Simulation summary

Calculations on RbAgCuBr6 in Cm, No. 8 with HSE06 yield a sizes of the largest moments within atomic spheres (Cu) of 0.52 μB.
Calculations on CsTi2Cl7 in P21/m, No. 11 with HSE06 yield a sizes of the largest moments within atomic spheres (Ti) of 0.78 μB.
With HSE06, we obtain for Cs2TaI2Br4 in I4/mmm, No. 139 a sizes of the largest moments within atomic spheres (Ta) of 0.61 μB.
Calculations on Ce2TiTaN5 in Cmc21, No. 36 with HSE06 yield a sizes of the largest moments within atomic spheres (Ce) of 0.88 μB.
With HSE06, we obtain for NaUBr5 in C2/c, No. 15 a sizes of the largest moments within atomic spheres (U) of 1.94 μB.
With HSE06, we obtain for Na3Zn2O4 in Pnnm, No. 58 a sizes of the largest moments within atomic spheres (O) of 0.33 μB.
With HSE06, we obtain for Mn2Br3Cl in C2/m, No. 12 a sizes of the largest moments within atomic spheres (Mn) of 4.51 μB.
With HSE06, we obtain for Gd2Ni2O5 in P4/mmm, No. 123 a sizes of the largest moments within atomic spheres (Gd) of 6.98 μB and a sizes of the largest moments within atomic spheres (Ni) of 1.50 μB.
With HSE06, we obtain for PbCu2MnCl8 in P-1 a sizes of the largest moments within atomic spheres (Mn) of 4.15 μB and a sizes of the largest moments within atomic spheres (Cu) of 0.56 μB.
Calculations on CaFe2Cl6 in C2/m, No. 12 with HSE06 yield a sizes of the largest moments within atomic spheres (Fe) of 3.63 μB.
With HSE06, we obtain for ZnNiAs2O7 in P21/c, No. 14 a sizes of the largest moments within atomic spheres (Ni) of 1.71 μB.
With HSE06, we obtain for Tl2VCl5 in P4/mmm, No. 123 a sizes of the largest moments within atomic spheres (V) of 1.74 μB.